| Compound | Space group | Functional | Magnetic moment [μB/formula unit] |
|---|---|---|---|
| Na4SiS4 | P-421c | r²SCAN+rVV10 | 0.00 |